DFT results

ordered AlSb₀.₇₅As₀.₂₅ (R3m) was studied in DFT-PBEsol, where its lowest optical phonon at the zone centre (negative if imaginary) equals 41.49 cm⁻¹, its mean lattice thermal conductivity at 300 K equals 26.09 W/(m K), its lattice thermal conductivity across the c axis at 300 K equals 28.04 W/(m K) and its mean lattice thermal conductivity at 300 K with a single isotope of each element equals 26.52 W/(m K).
Within Boltzmann equation in r²SCAN, Th₂COCl₂ (P4̄m2) (temperature: 300) is found to have a mean lattice thermal conductivity at 300 K by the Boltzmann equation in r2SCAN of 4.19 W/(m K).
AlCuSiSe₄ (P222) was studied in HSE06+D3, where its net moment equals 0.00 μB/atom.
Within DFT-PBEsol, intermetallic MgTlIn₂ (P4/mmm) is found to have a logarithmic mean energy of the phonons that couple of 6.4 meV, a London penetration depth without defects of 30 nm, a coherence length without defects of 575 nm, a spread of the superconducting gap over the Fermi surface of 33 %, a product of λ and the phonons' mean square energy of 58 meV² and a depairing current density without defects of 20 MA/cm².
Within r²SCAN+rVV10, the palladium chloride Pd₅Cl₁₄ (P1̄) is found to have an energy of formation of -0.66 eV/atom.
Within r²SCAN+rVV10, the cesium niobium sulfide CsNbS₂ (P6₃/mmc) is found to have an energy of formation of -1.33 eV/atom.
Within DFT-PBEsol, cubic perovskite CsCdF3 (Pm-3m) is found to have a bulk modulus of 63 GPa. When CsCdF3 (Pm-3m) is measured, the bulk modulus is 63.31 GPa (perovskite (cubic), 298 K, adiabatic, ultrasonic pulse).
Within r²SCAN+U, Li2NiMoO4 (P2/c) is found to have an energy of formation of -1.91 eV/atom.
Within r²SCAN+rVV10, the potassium zinc titanium selenide K₂ZnTiSe₄ (P2₁) is found to have a density of 3.60 g/cm³ and a cohesive energy of 3.61 eV/atom.
2H-PbI2 (P-3m1) was studied in r²SCAN, of the electrons alone, at long wavelengths, where its birefringence equals 0.316 and its refractive index equals 2.379. Measurements on PbI2 (P-3m1) find a refractive index of 2.7.
Within DFT-r2SCAN, CaMn3V4O12 (Im-3) is found to have a largest atomic moment of 3.54 μB, a magnetisation of 1.10 T, a size of the spin polarisation at Fermi level of 100 % and a lead of parallel spins over the best other order of 15 meV per magnetic atom.
intermetallic NiCuAl₃ (P3m1) was studied in EAM (force field) (remark: without LO-TO splitting), where its top optical phonon equals 308 cm-1.
Within DFT-PBEsol, the strontium nickel germanide Sr₇NiGe (P6̄m2) is found to have a density of 3.23 g/cm³ and a states at Fermi level of 1.09 per eV per atom.
magnesium manganite (Imma) was studied in DFT-PBE, where its largest atomic moment equals 3.59 μB, its magnetisation equals 0.32 T, its size of the spin polarisation at Fermi level equals 100 % and its lead of parallel spins over the best other order equals -97 meV per magnetic atom. As measured, MgMn2O4 (phase not stated) has a saturation moment per atom of 0.029 μB (4.2 K, approximate).
Within DFT-r2SCAN, the yttrium nickel phosphide YNiP (P6₃/mmc) is found to have a density of 5.88 g/cm³, a cohesive energy of 5.39 eV/atom and a states at Fermi level of 0.53 per eV per atom.
Within PW91, ordered CdTe₀.₅Se₀.₅ (C2/m) (remark: doubtful: it includes the strain energy of another functional's geometry) is found to have an energy of formation of -0.38 eV/atom.
Within r²SCAN+U, the lithium manganese fluoride Li₂MnF₄ (I4/mmm) is found to have a net moment of 0.00 μB/atom.
Al₆P₅As (P3m1) (+1% (0001) biaxial strain) was studied in DFT-PBEsol, where its static permittivity equals 10.8.
the hafnium tungsten boride Hf₂WB₂ (P4/mbm) was studied in PET-OMAD, where its rise of pressure for each kelvin at fixed volume and 300 K by a learned potential equals 3.57 MPa/K.
rhombohedral barium titanate (R3m) (-2% (0001) biaxial strain) was studied in DFT-PBE, where its strain normal to the (0001) plane equals 0.569 %.
Within DFT-r2SCAN, the sodium mercury germanide Na₂HgGe (Cmcm) is found to have an energy of formation of -0.20 eV/atom.
Mg2Pb3S4Se (Imm2) (+2% biaxial strain in the (001) plane) was studied in DFT-PBEsol, where its computed band gap equals 0.91 eV.
Within DFT-PBE, Sc4Ir5In (P4/m) is found to have an energy of formation of -0.85 eV/atom.
Within HSE06 with spin-orbit coupling, the cesium bismuth fluoride CsBiF₄ (P2₁) is found to have a share of the conduction edge's spins on one axis in HSE06 of 100 %, a spin splitting at the conduction edge in HSE06 of 167 meV, a band gap with spin-orbit coupling in HSE06 of 4.10 eV, a share of the valence edge's spins on one axis in HSE06 of 81 %, a spin splitting at the valence edge in HSE06 of 2 meV and a Rashba coefficient of the conduction edge in HSE06 of 1.27 eV Å.